{"compound": "AlFe4Ge", "space_group": "No. 156", "system": "element: N", "method": "r²SCAN", "mean binding energy of N in the voids [eV]": -0.08, "swelling on filling with N [%]": 9.9, "energy above rivals once filled with N [meV per atom]": 484, "size of the change of volume for each N atom added [Å³]": 7.29}
{"compound": "Ag3NSeO3", "space_group": "R3c", "system": "(0001) surface, ending in half a plane of Ag over 3 O, from the bulk band edges", "method": "r²SCAN", "surface electron affinity [eV]": 5.13}